Calculated properties

r²SCAN run on Ir₃Mg₃Si₈ [F4̄3m] finished: vibrational contribution to the entropy at 50 K = 18 J/(mol K), vibrational contribution to the entropy at 100 K = 87 J/(mol K), vibrational contribution to the entropy at 200 K = 234 J/(mol K), vibrational contribution to the entropy at 298 K = 349 J/(mol K), vibrational contribution to the entropy at 600 K = 577 J/(mol K), vibrational contribution to the entropy at 1000 K = 750 J/(mol K)
r2SCAN+rVV10 run on Pt₂S₆Sn [C2/m] finished: vibrational contribution to the entropy at 50 K = 19.8 J/(mol K), vibrational contribution to the entropy at 100 K = 63.9 J/(mol K), vibrational contribution to the entropy at 200 K = 158.4 J/(mol K), vibrational contribution to the entropy at 298 K = 233.1 J/(mol K), vibrational contribution to the entropy at 600 K = 378.9 J/(mol K), vibrational contribution to the entropy at 1000 K = 491.4 J/(mol K)
r²SCAN run on NaLi3GeO4 [I41/a] finished: vibrational contribution to the entropy at 50 K = 8.1 J/(mol K), vibrational contribution to the entropy at 100 K = 36.0 J/(mol K), vibrational contribution to the entropy at 200 K = 100.8 J/(mol K), vibrational contribution to the entropy at 298 K = 160.2 J/(mol K), vibrational contribution to the entropy at 600 K = 291.6 J/(mol K), vibrational contribution to the entropy at 1000 K = 400.5 J/(mol K)
r2SCAN+U run on CoIrO₆Pt [P3̄1c] finished: vibrational contribution to the entropy at 50 K = 10.8 J/(mol K), vibrational contribution to the entropy at 100 K = 40.5 J/(mol K), vibrational contribution to the entropy at 200 K = 105.3 J/(mol K), vibrational contribution to the entropy at 298 K = 164.7 J/(mol K), vibrational contribution to the entropy at 600 K = 297.0 J/(mol K), vibrational contribution to the entropy at 1000 K = 405.9 J/(mol K)
r2SCAN+rVV10 run on F₄GeZn [C2/c] finished: vibrational contribution to the entropy at 50 K = 18.0 J/(mol K), vibrational contribution to the entropy at 100 K = 54.0 J/(mol K), vibrational contribution to the entropy at 200 K = 121.2 J/(mol K), vibrational contribution to the entropy at 298 K = 171.0 J/(mol K), vibrational contribution to the entropy at 600 K = 268.8 J/(mol K), vibrational contribution to the entropy at 1000 K = 343.8 J/(mol K)
r²SCAN run on BNi [Pnma] finished: vibrational contribution to the entropy at 50 K = 1.2 J/(mol K), vibrational contribution to the entropy at 100 K = 7.0 J/(mol K), vibrational contribution to the entropy at 200 K = 21.8 J/(mol K), vibrational contribution to the entropy at 298 K = 35.0 J/(mol K), vibrational contribution to the entropy at 600 K = 64.6 J/(mol K), vibrational contribution to the entropy at 1000 K = 88.6 J/(mol K) [observed: BNi (Cmcm): standard entropy 30.1 J/(mol K) (298 K)]
r²SCAN run on ILiO₄ [P2₁/c] finished: vibrational contribution to the entropy at 50 K = 16.8 J/(mol K), vibrational contribution to the entropy at 100 K = 45.0 J/(mol K), vibrational contribution to the entropy at 200 K = 97.8 J/(mol K), vibrational contribution to the entropy at 298 K = 139.2 J/(mol K), vibrational contribution to the entropy at 600 K = 227.4 J/(mol K), vibrational contribution to the entropy at 1000 K = 299.4 J/(mol K)
r2SCAN+U run on NiO₉Se₃Sr₂ [P1̄] finished: vibrational contribution to the entropy at 50 K = 34 J/(mol K), vibrational contribution to the entropy at 100 K = 112 J/(mol K), vibrational contribution to the entropy at 200 K = 250 J/(mol K), vibrational contribution to the entropy at 298 K = 357 J/(mol K), vibrational contribution to the entropy at 600 K = 584 J/(mol K), vibrational contribution to the entropy at 1000 K = 765 J/(mol K)
r2SCAN+rVV10 run on LaTe₃Y [Cmcm] finished: vibrational contribution to the entropy at 50 K = 40.5 J/(mol K), vibrational contribution to the entropy at 100 K = 100.0 J/(mol K), vibrational contribution to the entropy at 200 K = 177.5 J/(mol K), vibrational contribution to the entropy at 298 K = 225.5 J/(mol K), vibrational contribution to the entropy at 600 K = 311.5 J/(mol K), vibrational contribution to the entropy at 1000 K = 375.0 J/(mol K)
r²SCAN run on AlBa₃N₃ [P6₃/m] finished: vibrational contribution to the entropy at 50 K = 32.9 J/(mol K), vibrational contribution to the entropy at 100 K = 81.9 J/(mol K), vibrational contribution to the entropy at 200 K = 159.6 J/(mol K), vibrational contribution to the entropy at 298 K = 215.6 J/(mol K), vibrational contribution to the entropy at 600 K = 326.2 J/(mol K), vibrational contribution to the entropy at 1000 K = 413.0 J/(mol K)
r2SCAN+rVV10 run on CuGaGeTe4 [I-4] finished: vibrational contribution to the entropy at 50 K = 49.0 J/(mol K), vibrational contribution to the entropy at 100 K = 120.4 J/(mol K), vibrational contribution to the entropy at 200 K = 222.6 J/(mol K), vibrational contribution to the entropy at 298 K = 288.4 J/(mol K), vibrational contribution to the entropy at 600 K = 408.1 J/(mol K), vibrational contribution to the entropy at 1000 K = 496.3 J/(mol K)
r²SCAN run on BiFO₂Sn [P2₁/m] finished: vibrational contribution to the entropy at 50 K = 19.0 J/(mol K), vibrational contribution to the entropy at 100 K = 49.5 J/(mol K), vibrational contribution to the entropy at 200 K = 102.5 J/(mol K), vibrational contribution to the entropy at 298 K = 143.0 J/(mol K), vibrational contribution to the entropy at 600 K = 223.5 J/(mol K), vibrational contribution to the entropy at 1000 K = 285.5 J/(mol K)
r2SCAN+U run on Ba2FeAs2O6 [C2/m] finished: vibrational contribution to the entropy at 50 K = 33 J/(mol K), vibrational contribution to the entropy at 100 K = 100 J/(mol K), vibrational contribution to the entropy at 200 K = 216 J/(mol K), vibrational contribution to the entropy at 298 K = 300 J/(mol K), vibrational contribution to the entropy at 600 K = 472 J/(mol K), vibrational contribution to the entropy at 1000 K = 607 J/(mol K)
r2SCAN+rVV10 run on As₄Ca₃Sr₂ [P2₁/c] finished: vibrational contribution to the entropy at 50 K = 37.8 J/(mol K), vibrational contribution to the entropy at 100 K = 122.4 J/(mol K), vibrational contribution to the entropy at 200 K = 251.1 J/(mol K), vibrational contribution to the entropy at 298 K = 334.8 J/(mol K), vibrational contribution to the entropy at 600 K = 488.7 J/(mol K), vibrational contribution to the entropy at 1000 K = 602.1 J/(mol K)
r²SCAN run on Ag₂BaGeS₄ [I222] finished: vibrational contribution to the entropy at 50 K = 56.0 J/(mol K), vibrational contribution to the entropy at 100 K = 127.2 J/(mol K), vibrational contribution to the entropy at 200 K = 231.2 J/(mol K), vibrational contribution to the entropy at 298 K = 302.4 J/(mol K), vibrational contribution to the entropy at 600 K = 436.0 J/(mol K), vibrational contribution to the entropy at 1000 K = 536.8 J/(mol K)
r2SCAN+rVV10 run on CuFS₂ [C222₁] finished: vibrational contribution to the entropy at 50 K = 10.8 J/(mol K), vibrational contribution to the entropy at 100 K = 35.2 J/(mol K), vibrational contribution to the entropy at 200 K = 80.0 J/(mol K), vibrational contribution to the entropy at 298 K = 112.8 J/(mol K), vibrational contribution to the entropy at 600 K = 177.6 J/(mol K), vibrational contribution to the entropy at 1000 K = 227.2 J/(mol K)